LDA+SOC predicts that Al2Si in P4/nmm (on the lattice of Mg2Si) has a theoretical band gap E_g of 0.00 eV.
vdW-DF2 predicts that Ta at the Zr position in Mg2ZrNi9 in R-3m (1 out of 4) (remark: doubtful) has a net spin magnetisation per cell of 0.055 μB and a maximum atom-resolved spin moment of 0.002 μB.
r²SCAN+rVV10 predicts that P63/mmc BaAgP(0001) on Pnma GeSe(100) has an ideal work of separation of 0.63 J m-2 and a shortest distance across the interface of 3.46 Å.
r2SCAN predicts that the (010) surface of Co2CuGe2 in Pmma has a surface energy per unit area of 1.47 J m-2.
HSE12 gives the (110) surface of Fr2Te3 in Cmc2_1 (13.9 Å slab) a theoretical minimum direct band gap of 1.837 eV.
r²SCAN+rVV10 gives Nb–Si–Te–O glass (11 at.% Nb, 2.2 at.% Si, 18.3 at.% Te and 68.5 at.% O) (remark: a learned potential made the glass) an ε_∞ of 4.40 and an ε(0) of 23.9.
r²SCAN+U+rVV10 gives CsTi2Br7 in P2_1/m a conduction-band effective mass of 15.00 m0.
r2SCAN predicts that Ca3Pt3Si in C2/m has a bare plasma frequency ω_pl of 3.35 eV, a root-mean-square Fermi velocity of 4.93 ×10⁵ m/s, an interconnect figure of merit ρλ of 23.7 ×10⁻¹⁶ Ω m², a lowest free-carrier plasma energy of 2.27 eV, a maximum plasma frequency of 4.09 eV and a ρλ product along the best axis of 17.2 ×10⁻¹⁶ Ω m².